First-principles data

With r²SCAN, we obtain for AgCoLa<sub>2</sub> (No. 38) an average atomic basin volume of lanthanum from Bader analysis of 25.7 Å³, an average atomic basin volume of cobalt from Bader analysis of 25.6 Å³ and an average atomic basin volume of silver from Bader analysis of 27.6 Å³.
With r2SCAN+rVV10, we obtain for AuCl<sub>4</sub>Fr (No. 15) an average atomic basin volume of francium from Bader analysis of 40.8 Å³, an average atomic basin volume of gold from Bader analysis of 21.2 Å³ and an average atomic basin volume of chlorine from Bader analysis of 31.0 Å³.
With r²SCAN, we obtain for AlCmO<sub>3</sub> (No. 167) an average atomic basin volume of aluminum from Bader analysis of 3.1 Å³, a mean Bader volume per curium atom of 15.6 Å³ and an average atomic basin volume of oxygen from Bader analysis of 11.4 Å³.
Calculations on Ge<sub>2</sub>Nd<sub>2</sub>Zn<sub>15</sub> (No. 166) with r²SCAN yield an average atomic basin volume of neodymium from Bader analysis of 20.2 Å³, an average atomic basin volume of zinc from Bader analysis of 15.4 Å³ and an average atomic basin volume of germanium from Bader analysis of 19.6 Å³.
With r2SCAN+rVV10, we obtain for GeK<sub>2</sub>MnTe<sub>4</sub> (No. 121) an average atomic basin volume of potassium from Bader analysis of 21.2 Å³, an average atomic basin volume of manganese from Bader analysis of 16.8 Å³, an average atomic basin volume of germanium from Bader analysis of 19.6 Å³ and an average atomic basin volume of tellurium from Bader analysis of 44.3 Å³.
With r²SCAN, we obtain for BiIn<sub>5</sub>Sn (No. 123) an average atomic basin volume of indium from Bader analysis of 27.0 Å³, an average atomic basin volume of tin from Bader analysis of 28.7 Å³ and an average atomic basin volume of bismuth from Bader analysis of 37.8 Å³.
With r²SCAN, we obtain for Au<sub>2</sub>BaP<sub>4</sub> (No. 70) an average atomic basin volume of barium from Bader analysis of 26.8 Å³, an average atomic basin volume of gold from Bader analysis of 26.2 Å³ and an average atomic basin volume of phosphorus from Bader analysis of 21.0 Å³.
Calculations on Mg6Pd5Zn (Immm) with r²SCAN yield an average atomic basin volume of magnesium from Bader analysis of 5.6 Å³, an average atomic basin volume of palladium from Bader analysis of 27.0 Å³ and an average atomic basin volume of zinc from Bader analysis of 22.4 Å³.
With r2SCAN+U, we obtain for Fe<sub>3</sub>MoO<sub>12</sub>Sr<sub>4</sub> (No. 123) an average atomic basin volume of strontium from Bader analysis of 15.7 Å³, an average atomic basin volume of iron from Bader analysis of 7.1 Å³, an average atomic basin volume of molybdenum from Bader analysis of 8.0 Å³ and an average atomic basin volume of oxygen from Bader analysis of 12.4 Å³.
Calculations on C<sub>9</sub>H<sub>5</sub>O<sub>5</sub>Re (No. 2) with r2SCAN+rVV10 yield an average atomic basin volume of rhenium from Bader analysis of 16.4 Å³, an average atomic basin volume of hydrogen from Bader analysis of 5.0 Å³, an average atomic basin volume of carbon from Bader analysis of 10.1 Å³ and an average atomic basin volume of oxygen from Bader analysis of 18.4 Å³.
Calculations on Fe<sub>2</sub>Ni<sub>3</sub>O<sub>24</sub>P<sub>6</sub>Ti (No. 146) with r2SCAN+U yield an average atomic basin volume of nickel from Bader analysis of 8.3 Å³, an average atomic basin volume of iron from Bader analysis of 8.3 Å³, an average atomic basin volume of titanium from Bader analysis of 6.8 Å³, an average atomic basin volume of phosphorus from Bader analysis of 2.8 Å³ and an average atomic basin volume of oxygen from Bader analysis of 14.8 Å³.
Calculations on Co<sub>5</sub>CrMn<sub>6</sub> (No. 65) with r²SCAN yield an average atomic basin volume of chromium from Bader analysis of 11.7 Å³, an average atomic basin volume of manganese from Bader analysis of 11.0 Å³ and an average atomic basin volume of cobalt from Bader analysis of 12.8 Å³.